DFT results

PBEsol run on chromium(II) oxide [P42/mmc, tetragonal] (remark: not the ground state) finished: net spin moment = 1.56 μB per atom